Calculated properties

Ca₆Se₃O₂ in C2/m, monoclinic (+1% biaxial strain parallel to (001)) was studied in vdW-DF2, where its lowest Γ-point phonon frequency excluding acoustic modes (imaginary reported as negative) equals -37.89 cm⁻¹. Within PET-MAD-S 1.6 (machine-learned potential), Rh2AgSn in Fm-3m is found to have a lowest Γ-point phonon frequency excluding acoustic modes (imaginary reported as negative) of 130.1 cm⁻¹. the Pd-Au-Zn compound PdAu₂Zn₂ in R3̄m, rhombohedral was studied in r2SCAN, where its lowest Γ-point phonon frequency excluding acoustic modes (imaginary reported as negative) equals 92.08 cm⁻¹. Within SevenNet-l3i5 (machine-learned potential), Sr₃Ga₃Ge₂SbO₁₄ in P321, trigonal is found to have a lowest Γ-point phonon frequency excluding acoustic modes (imaginary reported as negative) of 44.91 cm⁻¹. Within LDA+SOC, white tin (elemental tin) is found to have a lowest Γ-point phonon frequency excluding acoustic modes (imaginary reported as negative) of 46.14 cm⁻¹. the Mo-Ru-Ni-Al compound MoRuNiAl in F4̄3m, cubic (fixed TiRuNiAl cell) was studied in PET-OMat-S (machine-learned potential), where its lowest Γ-point phonon frequency excluding acoustic modes (imaginary reported as negative) equals 118.8 cm⁻¹. yttrium monocarbide (YC) in R3̄m, rhombohedral was studied in PET-OMAD-S (machine-learned potential), where its lowest Γ-point phonon frequency excluding acoustic modes (imaginary reported as negative) equals -636.5 cm⁻¹. the gallium aluminum nitride Ga₃AlN₄ in R3m, rhombohedral (uniaxial strain ε = -1.6% along [112̄0]) was studied in PBEsol, where its lowest Γ-point phonon frequency excluding acoustic modes (imaginary reported as negative) equals 100.9 cm⁻¹. GaAl₆P₆As in R3m, rhombohedral was studied in HSE06, where its lowest Γ-point phonon frequency excluding acoustic modes (imaginary reported as negative) equals 49.66 cm⁻¹. the strontium silver lead sulfide SrAg₂PbS₄ in I4̄2m, tetragonal was studied in LDA, where its lowest Γ-point phonon frequency excluding acoustic modes (imaginary reported as negative) equals 35.35 cm⁻¹. Within PBEsol, NaAgF2 in P21/m is found to have a lowest Γ-point phonon frequency excluding acoustic modes (imaginary reported as negative) of 56.32 cm⁻¹. the lanthanum scandium gold silicide LaScAuSi₂ in I4̄m2, tetragonal was studied in PBEsol, where its lowest Γ-point phonon frequency excluding acoustic modes (imaginary reported as negative) equals 88.47 cm⁻¹, its ρab (phonon-limited, 300 K) equals 81.76 μΩ·cm, its phonon contribution to the c-axis resistivity at 300 K equals 41.71 μΩ·cm, its electron-phonon coupling constant λ equals 0.411 and its mean free path of electrons at 300 K equals 3.896 nm. Within HSE06, the indium aluminum phosphide In₃Al₂P₅ in R3m, rhombohedral is found to have a lowest Γ-point phonon frequency excluding acoustic modes (imaginary reported as negative) of 44.75 cm⁻¹. Within HSE06+D3, Bi₂OS₂ in P4/nmm, tetragonal ([001], [100] shear strain component = +4.5%) is found to have a lowest Γ-point phonon frequency excluding acoustic modes (imaginary reported as negative) of 24.39 cm⁻¹. GeSi₁₁ in P4̄m2, tetragonal was studied in PBEsol, where its lowest Γ-point phonon frequency excluding acoustic modes (imaginary reported as negative) equals 85.34 cm⁻¹, its lattice thermal conductivity at 300 K, averaged over x, y and z equals 59.12 W m⁻¹ K⁻¹, its lattice thermal conductivity κ⊥ (normal to c) at 300 K equals 69.51 W m⁻¹ K⁻¹, its phonon thermal conductivity along the c-axis at 300 K equals 38.33 W m⁻¹ K⁻¹ and its average κL at 300 K (isotopically pure) equals 63.10 W m⁻¹ K⁻¹. the Au-Mg-Zn compound Au₂MgZn in P4/mmm, tetragonal (fixed Au₂AgZn cell) was studied in HSE06, where its lowest Γ-point phonon frequency excluding acoustic modes (imaginary reported as negative) equals 55.34 cm⁻¹. Within r2SCAN, AlAu2Cu9 in P-3m1 is found to have a lowest Γ-point phonon frequency excluding acoustic modes (imaginary reported as negative) of 63.85 cm⁻¹. Within PET-MAD-S 1.6 (machine-learned potential), the lead mercury telluride Pb₅HgTe₆ in C2/m, monoclinic is found to have a lowest Γ-point phonon frequency excluding acoustic modes (imaginary reported as negative) of 20.40 cm⁻¹. Within HSE03, the Fe-Pt-Ni compound FePt₂Ni in P4/mmm, tetragonal (+0.5% biaxial strain parallel to (001)) is found to have a lowest Γ-point phonon frequency excluding acoustic modes (imaginary reported as negative) of 105.7 cm⁻¹. the platinum telluride PtTe₅ in Cmmm, orthorhombic (under 4.5 GPa) was studied in rVV10, where its lowest Γ-point phonon frequency excluding acoustic modes (imaginary reported as negative) equals 24.94 cm⁻¹. Cs₂MoOBr₅ in I4mm, tetragonal was studied in r2SCAN, where its lowest Γ-point phonon frequency excluding acoustic modes (imaginary reported as negative) equals 10.95 cm⁻¹. HfTiNbN3 in I4mm (at 3 GPa) was studied in SevenNet-0 (machine-learned potential), where its lowest Γ-point phonon frequency excluding acoustic modes (imaginary reported as negative) equals 86.00 cm⁻¹. SrCdAsI in R3̄m, rhombohedral (+2% biaxial strain parallel to (0001)) was studied in PET-OMat-S+D3(BJ) (machine-learned potential), where its lowest Γ-point phonon frequency excluding acoustic modes (imaginary reported as negative) equals 27.29 cm⁻¹. Ba₂LaSbO₆ in P4/mmm, tetragonal was studied in MACE-MPA-0 (machine-learned potential), where its lowest Γ-point phonon frequency excluding acoustic modes (imaginary reported as negative) equals -145.3 cm⁻¹. SnZr2S3Se3 in P3m1 was studied in rVV10, where its lowest Γ-point phonon frequency excluding acoustic modes (imaginary reported as negative) equals 20.11 cm⁻¹. zinc-blende beryllium sulphide in F4̄3m, cubic (-2% biaxial strain parallel to (110)) was studied in PBEsol, where its lowest Γ-point phonon frequency excluding acoustic modes (imaginary reported as negative) equals 588.0 cm⁻¹, its lattice thermal conductivity at 300 K, averaged over x, y and z equals 215.5 W m⁻¹ K⁻¹ and its average κL at 300 K (isotopically pure) equals 244.8 W m⁻¹ K⁻¹. Within r2SCAN, V5Pd in Cmmm (-2.25% uniaxial strain along [001], other dimensions held) is found to have a lowest Γ-point phonon frequency excluding acoustic modes (imaginary reported as negative) of 143.7 cm⁻¹. In₂Ga₂PAs₃ in P3m1, trigonal was studied in HSE06, where its lowest Γ-point phonon frequency excluding acoustic modes (imaginary reported as negative) equals 41.13 cm⁻¹. the sodium iridium selenide NaIrSe₂ in R3m, rhombohedral was studied in PET-MAD-S 1.6 (machine-learned potential), where its lowest Γ-point phonon frequency excluding acoustic modes (imaginary reported as negative) equals 107.7 cm⁻¹. WO3 in P-421m (+1.5% biaxial strain in the (001) plane, other dimensions held) was studied in B3LYP, where its lowest Γ-point phonon frequency excluding acoustic modes (imaginary reported as negative) equals 71.06 cm⁻¹. NiAuIn in F-43m was studied in HSE06, where its lowest Γ-point phonon frequency excluding acoustic modes (imaginary reported as negative) equals 112.9 cm⁻¹. the lutetium scandium indium sulfide LuScIn₄S₈ in C2/m, monoclinic (biaxially strained by -3% in the (010) plane, cell otherwise fixed) was studied in PET-OMAD-S (machine-learned potential), where its lowest Γ-point phonon frequency excluding acoustic modes (imaginary reported as negative) equals 29.18 cm⁻¹.